formula; symmetry; system; functional; remark; result
ReP₂O₇; #2; -; r2SCAN meta-GGA; -; abs(m_spin) on Re (SOC) 1.44 Bohr magnetons
ZnTlAlS3Te; P1; -; PET-OMat-S (machine-learned potential); -; ΔH_f -0.56 eV per atom
rutile MgF2; P42/mnm; S on F's site; HSE06 hybrid DFT; further charges may be stable; full width at half maximum of the emission band at room temperature for hole capture at charge -1 0.78 eV
Cu₂PtSc₂; #71; -; r2SCAN meta-GGA; -; "density of states at the Fermi energy including spin-orbit interaction 0.51 per eV per atom; atomisation energy per atom including spin-orbit effects 4.79 eV per atom"
Rh5NiAl4; P4/mmm; (110) surface, 4.2 Å film; r2SCAN meta-GGA; doubtful; "density of electronic states g(E) within roughly 0.2 eV on either side of the Fermi level 0.572 states/eV per atom; spin polarisation near the Fermi level -23.79 %"
PuCs₂Br₄; #139; -; r2SCAN+rVV10; -; "abs(m_spin) on Pu (SOC) 5.24 Bohr magnetons; net spin moment with SOC 5.88 μB per formula unit"
RuHoB₂; #62; -; r2SCAN meta-GGA; -; volume per atom 12.2 Å^3/atom
orthorhombic PdGe (101) on cubic AlSb (100); -; -; r2SCAN+rVV10; -; shortest nearest-neighbor distance across the interface 2.46 Å